Task: estimate the GW (G0W0@r²SCAN) result for Cd3 Mg3 Se2 Te4 (P3m1, #156) (+1% (0001) biaxial strain, out-of-plane dimension fixed).
Answer: calculated E_gap 2.04 eV

Task: estimate the DFT (r2SCAN) result for Sn1 Y1 (Cmcm, #63).
Answer: calculated band gap including spin-orbit coupling 0.00 eV

Task: estimate the r²SCAN+rVV10 result for Cl2 Hg1 In1 Tl1 (P2_1/m, #11).
Answer: cell volume per atom 29.6 A^3/atom

Q: What does DFT (r2SCAN) give for Ag1 Er1 O8 W2 (C2/m, #12)?
A: The hole Fröhlich parameter α_h is 5.57 and the mean polar LO phonon energy is 52 meV.

Task: estimate the DFT (r2SCAN) result for DyCu2Si2 (I4/mmm).
Answer: shear modulus G 80.6 GPa, tensile modulus 200 GPa, Poisson ratio (ν) 0.24, mass density 7.42 g/cm³, incompressibility K 127 GPa and universal elastic anisotropy index 0.16

Q: What does DFT (r2SCAN) give for N8 Ti7 V1 (Fm-3m, #225) (T = 300 K)?
A: The third-order force as a percentage of the second-order force for classical thermal displacements is 13 and the Γ_4ph as a percentage of Γ_total for heat-carrying phonons is 21.

Task: estimate the r²SCAN with HSE06 band edges result for Li on Mg's site in Mg3WN4 (Pmn21) (site 2a at 0 0.16 0) (remark: further charges may be stable).
Answer: 0–0 transition energy for electron capture starting from charge state 0 3.93 eV, relaxation energy for electron capture in charge state 0 0.52 eV, mean phonon energy ħω for electron capture at q = 0 65 meV, lower bound on the Huang–Rhys factor S for electron capture in charge state 0 8.1, classical electron capture barrier for charge state 0 5.54 eV and peak photon energy emitted if electron capture by the 0 charge state is radiative 3.41 eV

Task: estimate the r²SCAN, with independent particles result for Al1 Sn1 V6 (P4/mmm, #123).
Answer: Im(ñ) of the film at 365 nm 3.06 and film refractive index at 365 nm 2.76

Task: estimate the PBE0 result for Br1 F5 Sr1 (P-1, #2).
Answer: optical dielectric constant 2.14, wavenumber of the lowest optical phonon at the Γ point 47 1/cm and wavenumber of the highest vibrational mode at the Brillouin zone center with TO–LO splitting 598 1/cm

Q: What does HISS give for Hg3 S1 Te4 Zn2 (R3m, #160)?
A: The cell volume per atom is 30.3 A^3/atom.

Task: estimate the DFT (r2SCAN) result for Bi2 Ge1 O5 (Cmc2_1, #36).
Answer: shear modulus G 45 GPa and tensile modulus 110 GPa

Q: What does DFT (r2SCAN) give for Au1 Ga1 Zr2 (P4/mmm, #123)?
A: The unscreened Drude ħω_p is 5.03 eV, the minimum unscreened plasma energy over polarizations is 3.74 eV, the lowest plasmon energy is 14.80 eV, the −Re(ε)/Im(ε) at a wavelength of 633 nm is 0.29, the solar energy absorption of an opaque layer is 40 % and the daylight transmittance of a 10 nm film is 36 %.

Q: What does hybrid DFT (HSE06) give for Cd1 Hg4 Mg2 S7 (R3m, #160)?
A: The calculated E_gap is 1.10 eV.

Task: estimate the DFT (r2SCAN) result for Bi1 In7 (Fm-3m, #225).
Answer: d_NN(In–Bi) 3.38 Å and In–In nearest-neighbor distance 3.38 Å

Task: estimate the DFT (r2SCAN) result for Al2 H3 O9 P3 (P6_3/m, #176) (T = 600 K).
Answer: a-axis lattice thermal conductivity 1.5 W/m-K, lattice thermal conductivity κ_l in the b direction 1.5 W/m-K and c-axis lattice thermal conductivity 5.5 W/m-K

Q: What does r²SCAN+rVV10 give for Ag1 In1 Te4 Zn2 (I-42m, #121) (T = 300 K)?
A: The median mean free path (MFP) of heat-conducting phonons is 95 nm, the median phonon group velocity (heat-carrying modes) is 1.6 km s⁻¹ and the median lifetime of heat-carrying phonons is 61 ps.

Q: What does r²SCAN shifted to the HSE06 gap give for F6 Fr3 Np1 (C2/m, #12)?
A: The refractive index n for 589 nm light polarised almost normal to the a–b plane is 1.55, the refractive index n_b at 589 nm is 1.56 and the refractive index at 589 nm for light polarized at 4° to a is 1.58.

Q: What does r²SCAN+U give for ZnVO3 (Cmcm)?
A: The 300 K effective density of valence-band states N_V is 1.2e+21 cm⁻³, the separation of the two highest valence bands in the VBM spin channel is 0.00 eV and the ΔE to VB top of opposite spin is 1.09 eV.

Q: What does DFT (r2SCAN) give for F6 Fr2 Rb1 Zn1 (Fm-3m, #225)?
A: The partial DOS of Zn 3d states at E_F per eV and Zn atom is 1.78 and the partial DOS of F 2p states at E_F per eV and F atom is 0.87.

Task: estimate the r²SCAN+rVV10 result for BaMgSnAs2 (Cmc21).
Answer: density of states effective mass for electrons 1.6 m_e, N_C (300 K) 5.1e+19 cm⁻³, energy separation to the next conduction band 0.00 eV, m_h* 0.59 m_e, hole DOS effective mass 0.90 m_e and 300 K effective density of valence-band states N_V 2.1e+19 cm⁻³

Task: estimate the DFT (r2SCAN) result for Cu2 La2 Ni1 (C2/m, #12).
Answer: CIE L* 80, redness (a*) 2, b* 4 and C* (CIELAB color) 4

Q: What does DFT (r2SCAN) give for Ru1 S3 U1 (Pnma, #62)?
A: The energy above hull (E_hull) is 4 meV per atom, the crystal binding energy relative to isolated atoms is 5.43 eV per atom, the mass density is 7.89 g/cm³ and the formation energy with SOC is -1.303 eV per atom.

Task: estimate the DFT (r2SCAN) result for Li1 Na1 S2 Zn1 (P3m1, #156).
Answer: mass density 2.92 g/cm³ and crystal binding energy relative to isolated atoms 3.26 eV per atom
Measurements on Li1 Na1 S2 Zn1 (P-3m1) find a density of 2.885 g/cm³ (calculated from X-ray cell).

Task: estimate the DFT (r2SCAN) result for the (V_O + V_O) complex in α-BeO.
Answer: metastable charge-state transition level (+3/+2) referenced to the VBM 2.01 eV and metastable charge-state transition level (-2/-3) referenced to the VBM 8.02 eV

Q: What does DFT (r2SCAN) give for Al1 Pd1 Pt1 Sc1 (F-43m, #216)?
A: The density of states at the Fermi level is 0.44 per eV per atom.

Q: What does r²SCAN+U give for Cl6 Fe2 Sn1 (C2/m, #12)?
A: The energy above hull (E_hull) is 27 meV per atom, the mass density is 3.34 g/cm³ and the formation energy with SOC is -1.151 eV per atom.

Q: What does r²SCAN shifted to the HSE06 gap give for K4BaGe3O9 (C2)?
A: The absorption threshold for vertical transitions at α = 1 μm⁻¹ is 5.38 eV, the calculated onset energy in excess of the band gap E_g is 0.25 eV, the absorption threshold for vertical transitions at α = 10 μm⁻¹ is 6.28 eV, the absorption coefficient at 589 nm from direct transitions is 0.00 per μm and the ideal solar cell efficiency η (thickness L = 0.5 μm, direct absorption) is 0.0 %.

Q: What does DFT (r2SCAN) give for the (Ga_Zn + V_Zn) complex in O1 Zn1?
A: The lowest energy found at a separation of 4.56 Å relative to the nearest-neighbor pair (charge state -1) is 0.31 eV.

Q: What does MACE-MPA-0 (machine-learned potential) give for Pd8 Ta1 Zr1 (Cmmm, #65)?
A: The G_VRH is 48.26 GPa, the VRH Young's modulus is 131.3 GPa, the VRH Poisson's ratio is 0.360, the longitudinal wave velocity of the polycrystalline aggregate is 4.386 km s⁻¹, the v_t (polycrystal) is 2.050 km s⁻¹ and the Debye temperature derived from elastic moduli is 271.3 K.

Task: estimate the DFT (r2SCAN) result for NbV6Sn6 (P6/mmm).
Answer: optical dielectric constant (real part, 633 nm) 4.9 and ε″(633 nm) 21

Q: What does HSE06 + spin-orbit coupling give for free holes in Ag6 O6 Te1 (R-3, #148)?
A: The thermoelectric power (TEP) at 900 K with doping of 1e+18 per cubic centimetre is 667 uV/K, the thermoelectric power (TEP) at 900 K with doping of 1e+19 per cubic centimetre is 600 uV/K, the thermoelectric power (TEP) at 900 K with doping of 1e+20 per cubic centimetre is 403 uV/K and the thermoelectric power (TEP) at 900 K with doping of 1e+21 per cubic centimetre is 203 uV/K.

Task: estimate the DFT (r2SCAN) result for a (100)-oriented L12 NaPb3 surface (terminated by a half layer of NaPb over 2 Pb).
Answer: vacuum work function 3.19 eV